DFT results

According to r²SCAN, T′-La2CuO4 (No. 139) has an electrons per atom (filled shells, O 2p) of 4.8 and a band centre from the valence band top (filled shells, O 2p) of -1.95 eV.
At the GGA-PBEsol level, In4N3As (No. 6) (on the lattice of In4N3P) (remark: without LO-TO splitting) shows a highest zone-center phonon of 547 cm⁻¹.
According to r²SCAN, Sr2InGa3Al4 (No. 115) has an interband ε2 (0.5 eV) of 38, an interband ε2 (0.75 eV) of 23, an interband ε2 (1 eV) of 20, an interband ε2 (1.25 eV) of 20, an interband ε2 (1.5 eV) of 22 and an interband ε2 (2 eV) of 30.
According to GGA-PBEsol, Ba3SrFe2S9 (No. 156) (remark: not the ground state) has a magnetic moment of 0.00 μB per atom.
According to r²SCAN, Pt6AgAuZn4 (No. 139) has a formation energy of -0.43 eV per atom.
According to r²SCAN, Rh5Pt7 (No. 2) has a states at the Fermi level of 1.46 per eV per atom.
At the r²SCAN level, Pt4Au (No. 166) shows a bulk modulus of 243 GPa.
At the GGA-PBEsol level, Ni7Ge (No. 225) (+3.6% biaxial strain in the (001) plane) shows a magnetic moment of 0.32 μB per atom.
At the DFT-LDA level, NbPd4 (No. 87) (-0.5% biaxial strain in the (001) plane) shows a density of states within about 0.2 eV of the Fermi level of 0.807 states/eV per atom.
At the r2SCAN+U level, PtWO4 (No. 62) shows a calculated least direct gap of 1.87 eV.
At the HSE level, TiSiTe (P4/nmm) shows a calculated band gap of 0.00 eV.
According to r²SCAN, MgIn4Sn3 (No. 71) has a volume of 26.4 Å³ per atom.
According to r2SCAN+rVV10 with HSE06 band edges, Zr on Ac's site in Ac3Si2S8I (C2/c) (site 8f at 0.2 0.38 0.68) has an emission width at 300 K (hole capture at charge 0) of 0.36 eV.
At the r²SCAN level, CaRuO4 (No. 2) shows a rms displacement at 298 K (O, a) of 0.100 Å, a rms displacement at 298 K (O, b) of 0.099 Å and a rms displacement at 298 K (O, c) of 0.096 Å.
According to r²SCAN, Sc4Ru5Ga (P4/mmm) has a mean Bader charge (Sc) of 1.48 e, a mean Bader charge (Ru) of -1.26 e and a mean Bader charge (Ga) of 0.36 e.
At the MACE-MPA-0 (machine-learned potential) level, SrAl2As2 (No. 194) shows an elastic constant C44 of 44.66 GPa, a Poisson's ratio (Hill average) of 0.231, a longitudinal speed of sound in a polycrystal of 5.401 km/s, a transverse speed of sound in a polycrystal of 3.193 km/s and an elastic Debye temperature of 360.9 K.
According to mBEEF, MgHfTe2 (No. 194) has a volume of 24.4 Å³ per atom.
According to r²SCAN, CuCo2S4 (No. 227) has a field gradient Vzz (Cu) of 0.00 ×10²¹ V/m², a field gradient Vzz (Co) of -2.52 ×10²¹ V/m², a field gradient's asymmetry (Co) of 0.00, a quadrupole coupling size (Co) of 25.6 MHz, a highest NQR line (Co) of 5.48 MHz and a field gradient Vzz (S) of 0.43 ×10²¹ V/m².
According to r²SCAN, the (100) surface plane of CoRhAs (No. 62) has a surface energy of 1.04 J/m².
At the r²SCAN level, SrNi2Al9 (No. 191) shows a phonon-limited resistivity at 300 K of 20.0 μΩ cm.
At the r2SCAN + SOC level, KLi2AcAs2 (No. 164) shows a valence split off energy of 0.30 eV, a valence spin splitting of 0.00 meV, a valence spin splitting coefficient α of 0.00 eV Å, a conduction spin splitting of 0.00 meV and a conduction spin splitting coefficient α of 0.00 eV Å.
At the r²SCAN level, TaPd12In3 (No. 123) shows an elastic constant (C11) of 231 GPa, an elastic constant (C12) of 145 GPa, an elastic constant (C13) of 142 GPa, an elastic constant (C33) of 220 GPa, an elastic constant (C44) of 81.8 GPa and an elastic constant (C66) of 90.1 GPa.
At the GGA-PBEsol level, K2CdZnF6 (No. 225) shows an electron effective mass of 0.45 electron masses.
According to r2SCAN+U, Ca2MnO3 (No. 164) has a log moment slope with log volume of 0.08 and a hydrostatic bulk modulus of 129 GPa.